Within MACE-MPA-0 (machine-learned potential), PbCdCu2Te4 (I-42m) is found to have a V/N of 32.1 Å³/atom.
Within r2SCAN + spin-orbit coupling, electron carriers in Hg5Te4Se (R3m) (remark: The undoped crystal's own electrons and holes change the coefficient by 10 μV/K or more up to 10¹⁹ per cm³ at 300 K, up to 10¹⁹ at 600 K and up to 10²⁰ at 900 K, and the second set's often at heavier doping and lower temperature too. Those values hang on the overlap, and on giving electrons and holes the same relaxation time. r2SCAN can close a real gap. HSE06 gives these bands no gap) is found to have a Seebeck coefficient at 600 K and a carrier concentration of 1e+18 cm⁻³ of -28 μV/K, a Seebeck coefficient at 600 K and a carrier concentration of 1e+19 cm⁻³ of -61 μV/K and a Seebeck coefficient at 600 K and a carrier concentration of 1e+20 cm⁻³ of -76 μV/K.
Within r2SCAN, orthorhombic dicalcium germanide is found to have a modulus of elasticity in shear of 23.6 GPa, an elastic modulus (E) of 58.8 GPa, a Poisson's ratio of 0.24, a crystal density of 3.04 g/cc, a bulk modulus under hydrostatic loading of 37.5 GPa and a universal anisotropy index A^U of 0.26.
Zn3CoCa (Cmcm) was studied in r2SCAN + spin-orbit coupling, where its Co orbital moment for magnetization along the a axis equals 0.071 μ_B.
Al5Ti3 (Pmmm) was studied in r2SCAN, where its width of the photon-energy range with hyperbolic dispersion equals 0.00 eV and its interband ε_2 averaged over 800–2500 nm equals 34.
Within r2SCAN, Hf2CuO5 (P1) is found to have a formation energy per atom of -2.98 eV atom⁻¹.
RuIr6Zn (P4/mmm) was studied in r2SCAN, where its L* (CIELAB colour) equals 90, its a* coordinate in CIELAB color space equals 0.00, its b* value equals 2 and its CIELAB chroma C* equals 2.
Within r2SCAN+rVV10, PbS(111) with a Zr(0001) overlayer is found to have a shortest nearest-neighbour distance across the interface of 2.51 angstrom.
An interstitial N atom (N_i) in monocalcium aluminate (P2_1/c) was studied in r2SCAN, where its net spin moment change of the simulation cell after inserting one nitrogen atom equals 1 μ_B.
Within r2SCAN, PtCdF6 (R-3) (at 300 kelvin) is found to have a phonon thermal conductivity (κ_ph) of 2.9 W/mK, a phonon thermal conductivity of the isotopically pure crystal of 2.9 W/mK, a κ_L at 100 nm grain size of 2.3 W/mK, a lattice thermal diffusivity α_L of 1.2 mm²/s, an isochoric heat capacity per unit volume of 2.49 MJ/(m³ K) and a heat-capacity-weighted anharmonic phonon linewidth as a percentage of frequency of 4.8.
Ruddlesden–Popper Ti2Nd2O5S2 (at 300 kelvin) was studied in r2SCAN, where its size of cubic forces relative to harmonic forces in per cent for classical thermal motion equals 15, its four-phonon share of heat-carrying phonon scattering in per cent equals 10 and its Wigner coherence term as a percentage of total κ_L equals 9.
Within r2SCAN+rVV10, GaS2 (P-1) is found to have a distance between nearest sulfur atoms of 2.11 angstrom and a closest Ga–S contact distance of 2.20 angstrom.